DFT results

## LiCoN (Pmma)
DFT (r2SCAN) results
volume of the conventional unit cell (6 atoms): 64.08 Å³